Within r²SCAN+rVV10 with HSE06 band edges, a film of SnF3(100) on Cu3TaTe4(100) is found to have a valence offset (film less substrate) of -3.12 eV and a conduction offset (film less substrate) of -0.786 eV.
Zn2CoBr6 in Ibam was studied in r²SCAN+U+rVV10, where its field gradient Vzz (Zn) equals 1.42 ×10²¹ V/m², its field gradient's asymmetry (Zn) equals 0.50, its quadrupole coupling size (Zn) equals 4.17 MHz, its highest NQR line (Zn) equals 1.20 MHz, its field gradient Vzz (Co) equals 3.07 ×10²¹ V/m² and its field gradient's asymmetry (Co) equals 0.60.
Within r²SCAN, Ca5Zn4Al in P4/mmm is found to have an interband ε2 (3 eV) of 6.0 and an interband ε2 (5 eV) of 4.0.
Within HSE, NbTiCuO5 in No. 14 (no spin) is found to have a volume of 12.3 Å³/atom.
Electron transport in anhydrite II (CaSO4) was studied in HSE06 + spin-orbit coupling, where its highest power factor over relaxation time (with a coefficient of at least 100 microvolt per K, 600 K) equals 8.2 ×10¹⁰ W/(m K² s) and its highest power factor over relaxation time (with a coefficient of at least 100 microvolt per K, 900 K) equals 16 ×10¹⁰ W/(m K² s).
a-HZO (Zr:Hf = 83:17) was studied in r²SCAN+rVV10 (remark: a learned potential made the glass), where its density equals 6.093 g/cm³, its Young's modulus equals 143.190 GPa, its mean coordination of the cations equals 6.495, its mean bond length equals 2.124 Å and its formation energy equals -3.670 eV/atom.
Within r²SCAN, V4CP2N in P-3m1 is found to have an electrons per atom (filled shells, V 3d) of 3.8, a band centre from the Fermi level (filled shells, V 3d) of -3.15 eV, an electrons per atom (filled shells, C 2p) of 3.3, a band centre from the Fermi level (filled shells, C 2p) of -4.71 eV, an electrons per atom (filled shells, P 3p) of 3.6 and a band centre from the Fermi level (filled shells, P 3p) of -4.53 eV.
Within r²SCAN, NbAlPb2O6 in No. 25 is found to have a volume of 12.3 Å³/atom.
MnKAs4 in No. 5 was studied in r²SCAN, where its formation energy equals -0.24 eV/atom.
Pd2TeSe3 in C2/m was studied in r²SCAN+rVV10, where its reflectance (450 nm) equals 70 %, its reflectance (550 nm) equals 73 %, its reflectance (633 nm) equals 70 % and its reflectance (650 nm) equals 69 %.
Within r²SCAN+rVV10, Ca2Ba2P2S in No. 139 is found to have an electron effective mass of 0.36 m_e.
Within r²SCAN+rVV10, RbTlIn2I6 in R3 is found to have an energy above hull of 54 meV/atom, a cohesive energy of 2.52 eV/atom, a density of 4.93 g/cm³ and a formation energy with spin-orbit coupling of -0.778 eV/atom.
Within PET-OMAD-S (machine-learned potential), Si substituting for Ge (site 4 of 4) in Y3Fe2Ge7 in P2/m (1 in 14) is found to have a substitution energy of -0.20 eV.
AuRuNb in No. 63 was studied in r²SCAN, where its field gradient Vzz (Nb) equals 4.19 ×10²¹ V/m², its field gradient's asymmetry (Nb) equals 0.05, its quadrupole coupling size (Nb) equals 32.4 MHz, its highest NQR line (Nb) equals 5.40 MHz, its field gradient Vzz (Ru) equals 4.62 ×10²¹ V/m² and its field gradient's asymmetry (Ru) equals 0.55.
C24H20N2O10 in No. 1 was studied in r²SCAN+rVV10, where its electrons per atom (filled shells, C 2p) equals 2.6, its band centre from the valence band top (filled shells, C 2p) equals -5.04 eV, its electrons per atom (filled shells, H 1s) equals 0.6, its band centre from the valence band top (filled shells, H 1s) equals -6.02 eV, its electrons per atom (filled shells, O 2p) equals 4.7 and its band centre from the valence band top (filled shells, O 2p) equals -3.26 eV.
Y2ZrIr4Ga3 in P-4m2 was studied in r²SCAN, where its electrons per atom (filled shells, Y 4d) equals 1.8, its band centre from the Fermi level (filled shells, Y 4d) equals -2.74 eV, its electrons per atom (filled shells, Zr 4d) equals 2.9, its band centre from the Fermi level (filled shells, Zr 4d) equals -2.78 eV, its electrons per atom (filled shells, Ir 5d) equals 8.1 and its band centre from the Fermi level (filled shells, Ir 5d) equals -2.70 eV.
Within r²SCAN, Ni8PdS8 in Fm-3m is found to have a nearest neighbours (Ni–S) of 2.14 Å and a nearest neighbours (Pd–S) of 2.54 Å.
Within HSE, Cu3EuPb2Sr2O8 in No. 123 is found to have a calculated band gap of 1.96 eV.
the SnNiSc (10-10) surface in No. 189 (top layer Sc, then Ni) was studied in r²SCAN, where its surface energy equals 1.58 J/m2.
Sr4Rh in Cmce was studied in r²SCAN+rVV10, where its permittivity at 633 nm (ε1) equals -4.8 and its permittivity at 633 nm (ε2) equals 7.7.
Within r²SCAN, the Nb5BaO8 (001) surface in No. 83 (top layer BaNbO4, then Nb4O4) is found to have a work function of 2.99 eV.
Within r²SCAN, recoil-free γ-ray resonance absorption by europium-151 in ScEu2SbO6 in No. 225 is found to have an isomer shift against EuF3 (Eu) of -15.0 mm/s and a quadrupole coupling (Eu) of 0.00 mm/s.
Within DSH, Mg2SeS in No. 26 is found to have a calculated smallest direct gap of 4.841 eV and a median energy of the optical transitions of 8.455 eV.
Within r²SCAN, Ti3Pb4TeO13 in No. 160 is found to have a mean Bader charge (Pb) of 1.40 e, a mean Bader charge (Ti) of 2.37 e, a mean Bader charge (Te) of 3.50 e and a mean Bader charge (O) of -1.25 e.
InHfTe2 in P-3m1 was studied in r²SCAN+rVV10, where its colour CIELAB (L*) equals 64, its colour CIELAB (a*) equals 12, its colour CIELAB (b*) equals 1 and its colour CIELAB (C*) equals 12.
Within r²SCAN, PbNa2GeBr6 in No. 146 (at 3 GPa) is found to have a lowest optical phonon at the zone centre (negative if imaginary) of 42.11 cm⁻¹, a mean electronic relative permittivity of 4.635 and a long-wavelength refractive index (mean over directions) of 2.153.
AlVSc2N in No. 123 was studied in LDA, where its magnetic moment equals 0.10 μB/atom.
Ga4Re in No. 229 was studied in r²SCAN, where its states at the Fermi level per eV per atom of its element (Re 5d) equals 0.52, its states at the Fermi level per eV per atom of its element (Ga 4s) equals 0.009 and its states at the Fermi level per eV per atom of its element (Ga 4p) equals 0.30.
BeO in No. 223 was studied in r²SCAN, where its elastic constant (C11) equals 409 GPa, its elastic constant (C12) equals 66.2 GPa and its elastic constant (C44) equals 65.8 GPa.
The (210) surface of Be2PCl in Pna21 was studied in r²SCAN (remark: perhaps lowered by a distortion), where its surface energy equals 0.53 J/m2.
Within r²SCAN shifted to the HSE06 gap, PuTlNa2O6 in No. 14 is found to have a calculated onset above band gap of 0.33 eV, an onset of direct absorption at 10 per μm of 3.30 eV, a direct absorption at 589 nm of 0.00 per μm and an efficiency of an ideal solar cell 0.5 μm thick by direct absorption of 4.8 %.
Within r²SCAN, sodalite-type Mg4P6N12S is found to have a strongest Raman line of 714 cm-1, a strongest Raman line percent of area of 59, a strongest Raman line efficiency of 63 ×10⁻⁹ per cm per sr, a total Raman efficiency of 110 ×10⁻⁹ per cm per sr and a mean electronic permittivity of 3.69.